Simulation summary

formula & space group & functional & main component Vzz of the EFG tensor at V [×10²¹ V/m²] & V quadrupolar asymmetry parameter ηQ & magnitude of the V quadrupole coupling constant [MHz] & max. NQR freq. (V) [MHz] \\
\hline
VCr3Al2 & P4mm & r2SCAN & 2.12 & 0.00 & 2.67 & 0.572 \\